DFT results

Crystal; Space group; Functional; Unit cell volume [Å³]; Number of formula units Z; Volume per atom [Å³]
W3Ru; Immm; DFT (PBEsol); 121.8; 2; 15.22